Simulation summary

1. CoZr2Sb in P21/m: PBEsol+DMFT electronic heat capacity coefficient γ 7.736 mJ/(mol K²)
2. O3-NaScO2 in R-3m: r²SCAN vibrational entropy (50 K) 1.6 J/(mol K), vibrational entropy (100 K) 12.0 J/(mol K), vibrational entropy (200 K) 43.6 J/(mol K), vibrational entropy (298 K) 72.4 J/(mol K), vibrational entropy (600 K) 134.0 J/(mol K), vibrational entropy (1000 K) 183.2 J/(mol K)
3. WMo3 in Fm-3m: r²SCAN energy above hull 1 meV/atom, cohesive energy 6.22 eV/atom, states at Fermi level 0.53 per eV per atom, unenhanced Sommerfeld coefficient 5.00 mJ/(mol K²), density 12.47 g/cm³, formation energy with spin-orbit coupling 0.003 eV/atom
4. wurtzite MgO in P63mc: a learned potential, harmonic, on a structure that the potential relaxed and DFT didn't ratio of the lowest phonon gap's upper edge to its lower (1 if there is no gap) by a learned potential 1, zero-point energy by a learned potential 76.9 meV per atom, vibrational entropy at 298 K by a learned potential 28.6 J/(mol K); vs lab value: MgO (periclase, Fm-3m): standard entropy 26.94 J/(mol K) (298 K)
5. AuLaGe in P63mc, element: Au: r2SCAN, harmonic, at constant volume harmonic heat capacity at 298 K by r2SCAN 72.9 J/(mol K)
6. Nb2HfN in Cmc21: PBEsol+DMFT electronic heat capacity coefficient γ 7.012 mJ/(mol K²)
7. NiPS in P21/c: r²SCAN energy above hull 35 meV/atom, cohesive energy 4.08 eV/atom, states at Fermi level 0.42 per eV per atom, unenhanced Sommerfeld coefficient 2.94 mJ/(mol K²), density 4.61 g/cm³
8. Rh9MnTa2 in P4/mmm: r²SCAN energy above hull 4 meV/atom, cohesive energy 6.18 eV/atom, states at Fermi level 0.71 per eV per atom, unenhanced Sommerfeld coefficient 20.2 mJ/(mol K²), density 13.06 g/cm³, formation energy with spin-orbit coupling -0.503 eV/atom
9. WNb in P4/nmm: PBEsol+DMFT electronic heat capacity coefficient γ 2.882 mJ/(mol K²)
10. Sc3Mg4Si8O24 in P2: r²SCAN energy above hull 79 meV/atom, cohesive energy 6.32 eV/atom, states at Fermi level 0.19 per eV per atom, unenhanced Sommerfeld coefficient 17.2 mJ/(mol K²), density 3.13 g/cm³
11. NiSi2P3 in Cc: PBEsol+DMFT electronic heat capacity coefficient γ 7.620 mJ/(mol K²)
12. CePb2Cs3Se6 in C2/m: r2SCAN+rVV10 energy above hull 45 meV/atom, cohesive energy 3.68 eV/atom, states at Fermi level 0.56 per eV per atom, unenhanced Sommerfeld coefficient 15.7 mJ/(mol K²), density 5.80 g/cm³, formation energy with spin-orbit coupling -1.222 eV/atom
13. MoYb2N4 in Pnma: PET-OMat, harmonic, at constant volume, on a structure that the potential relaxed and DFT didn't harmonic heat capacity at 298 K by a learned potential 133.7 J/(mol K)
14. Mg2VIr3 in Cmmm: r²SCAN energy above hull 0.0 meV/atom, cohesive energy 5.44 eV/atom, states at Fermi level 0.23 per eV per atom, unenhanced Sommerfeld coefficient 3.18 mJ/(mol K²), density 13.08 g/cm³, formation energy with spin-orbit coupling -0.512 eV/atom
15. Ca2GaSnN in P21/m: r²SCAN energy above hull 33 meV/atom, cohesive energy 3.79 eV/atom, states at Fermi level 0.09 per eV per atom, unenhanced Sommerfeld coefficient 1.05 mJ/(mol K²), density 4.20 g/cm³, formation energy with spin-orbit coupling -0.784 eV/atom
16. Co2Pt2Ni3 in R3m: PBEsol+DMFT electronic heat capacity coefficient γ 121.38 mJ/(mol K²)
17. Ti6Ta2Nb in Ibam: r²SCAN energy above hull 86 meV/atom, cohesive energy 5.52 eV/atom, states at Fermi level 0.96 per eV per atom, unenhanced Sommerfeld coefficient 20.43 mJ/(mol K²), density 7.72 g/cm³, formation energy with spin-orbit coupling 0.084 eV/atom
18. Pb2SSe in R-3m: GGA-PBEsol lowest optical phonon at the zone centre (negative if imaginary) 54.84 cm⁻¹, mean linear thermal expansion coefficient at 300 K 18.42 10⁻⁶/K, mean Grüneisen parameter at 300 K 2.100, heat capacity at constant pressure at 300 K 100.88 J/(mol K), entropy at 298.15 K 189.12 J/(mol K)
19. TlAgHg2S4 in I-42m: r2SCAN+rVV10 energy above hull 36 meV/atom, cohesive energy 2.61 eV/atom, states at Fermi level 0.004 per eV per atom, unenhanced Sommerfeld coefficient 0.08 mJ/(mol K²), density 6.87 g/cm³, formation energy with spin-orbit coupling -0.202 eV/atom
20. Ag3PuCl8 in C2/m: r2SCAN+rVV10 energy above hull 42 meV/atom, cohesive energy 3.21 eV/atom, states at Fermi level 0.56 per eV per atom, unenhanced Sommerfeld coefficient 15.7 mJ/(mol K²), density 4.68 g/cm³, formation energy with spin-orbit coupling -1.249 eV/atom
21. Li21Pd16H21 in Pmmm: r2SCAN, harmonic, at constant volume harmonic heat capacity at 298 K by r2SCAN 969 J/(mol K)
22. Nb5Sr5O17 in Pnnm: r²SCAN energy above hull 0.0 meV/atom, cohesive energy 6.50 eV/atom, states at Fermi level 0.14 per eV per atom, unenhanced Sommerfeld coefficient 9.2 mJ/(mol K²), density 5.26 g/cm³
23. Ru4Zn2SnGe in P4/mmm: r²SCAN energy above hull 65 meV/atom, cohesive energy 4.51 eV/atom, states at Fermi level 0.79 per eV per atom, unenhanced Sommerfeld coefficient 14.96 mJ/(mol K²), density 10.66 g/cm³, formation energy with spin-orbit coupling -0.097 eV/atom
24. NbZrC in P3m1, superlattice period 1 + 1: PBEsol+DMFT electronic heat capacity coefficient γ 8.256 mJ/(mol K²)
25. Sc6IrBi2 in P-62m: r²SCAN energy above hull 1 meV/atom, cohesive energy 4.72 eV/atom, states at Fermi level 0.59 per eV per atom, unenhanced Sommerfeld coefficient 12.60 mJ/(mol K²), density 6.97 g/cm³, formation energy with spin-orbit coupling -0.712 eV/atom
26. Co3MnN in Pm-3m: r²SCAN energy above hull 86 meV/atom, cohesive energy 4.59 eV/atom, states at Fermi level 0.22 per eV per atom, unenhanced Sommerfeld coefficient 2.55 mJ/(mol K²), density 7.76 g/cm³
27. ordered Hf3In0.8Al0.2 in P4/mmm: r²SCAN energy above hull 5 meV/atom, cohesive energy 5.63 eV/atom, states at Fermi level 0.72 per eV per atom, unenhanced Sommerfeld coefficient 6.80 mJ/(mol K²), density 12.38 g/cm³, formation energy with spin-orbit coupling -0.193 eV/atom
28. amorphous In2O3-WO3-MgO (molar ratio 55:24.8:20.2): r2SCAN+rVV10 (remark: a learned potential made the glass) vibrational entropy at 300 K 2.61 k_B per atom, zero-point energy 64.7 meV/atom
29. Bi2ZnPt7P2 in I4/mmm: r²SCAN energy above hull 0.0 meV/atom, cohesive energy 4.84 eV/atom, states at Fermi level 0.50 per eV per atom, unenhanced Sommerfeld coefficient 14.3 mJ/(mol K²), density 14.16 g/cm³, formation energy with spin-orbit coupling -0.401 eV/atom
30. WIrCo2 in Cmcm, +1.6% biaxial strain in the (010) plane, other dimensions held: PBEsol+DMFT electronic heat capacity coefficient γ 15.276 mJ/(mol K²)
31. Al2MgTe2Se2 in P1: r2SCAN+rVV10 vibrational entropy (50 K) 36.4 J/(mol K), vibrational entropy (100 K) 91.7 J/(mol K), vibrational entropy (200 K) 178.5 J/(mol K), vibrational entropy (298 K) 240.1 J/(mol K), vibrational entropy (600 K) 356.3 J/(mol K), vibrational entropy (1000 K) 444.5 J/(mol K)
32. (100)-oriented Ga2Mo2Hf surface in P4/mbm, 10.3 Å thick layer: PBEsol+DMFT electronic heat capacity coefficient γ 8.310 mJ/(mol K²)